chalcopyrite copper indium telluride
functional: PET-MAD-S 1.6 (machine-learned potential)
lowest ω_opt(Γ) (< 0 if imaginary): 52.53 cm^-1

Hf3Zr2In3 (Pmmm)
functional: DFT (r2SCAN)
nearest-neighbour Hf–In distance: 3.10 angstrom
nearest-neighbour Hf–Zr distance: 3.10 angstrom
In–In nearest-neighbor distance: 3.10 angstrom